Computed values

Mn2VGe (Fm-3m), (110) surface; RPBE (remark: on (110), C next to Mn and V, O to V); dissociation barrier of adsorbed CO (RPBE) 1.46 eV; E$_{TS}$ for CO dissociation in RPBE -0.25 eV